Ga3AuNb2 (P63/mmc)
functional: r²SCAN
unscreened plasma energy of free electrons: 2.65 eV
least unscreened plasma energy over polarisations: 2.08 eV
lowest plasmon: 17.31 eV
sunlight absorbed by an opaque piece: 45 %
daylight through a 10 nm film: 18 %
width of hyperbolic range: 0.00 eV